{"formula": "Mo2PtSe8V", "sg": "P2/m, no. 10", "xc": "r²SCAN+rVV10", "volume of the unit cell (Z = 1) [Å³]": 253.1}